Bi12VO20 (I23) by r2SCAN+U -> S$_{vib}$(50 K) 145 J/(mol K), S$_{vib}$(100 K) 356 J/(mol K), S$_{vib}$(200 K) 703 J/(mol K), S$_{vib}$(298 K) 964 J/(mol K), S$_{vib}$(600 K) 1485 J/(mol K), S$_{vib}$(1000 K) 1891 J/(mol K)
Mn2Fe2Ni3 (R3m), at 10 GPa by PBEsol+DMFT -> electronic specific heat coefficient C$_{el}$/T 59.962 mJ/(mol K²)